Calculated properties

## Y3Mg3CuZnGa (P-6)
r2SCAN meta-GGA results
zz component of the Y electric-field-gradient tensor in its principal axis system: -4.62 ×10²¹ V/m²
Y quadrupolar asymmetry parameter η_Q: 0.91
zz component of the Mg electric-field-gradient tensor in its principal axis system: 0.10 ×10²¹ V/m²
Mg quadrupolar asymmetry parameter η_Q: 0.33
magnitude of e²qQ/h at the Mg site: 0.457 MHz
highest-frequency Mg NQR line: 0.134 MHz

## ScTi2O5 (Cc)
r2SCAN+U and HSE06 results
remark: signs depend on the cell's orientation
e31 component of the piezoelectric stress tensor: -0.24 C/m2
e32 component of the piezoelectric stress tensor: 0.09 C/m2
e33 component of the piezoelectric stress tensor: 0.06 C/m2
e35 component of the piezoelectric stress tensor: -0.12 C/m2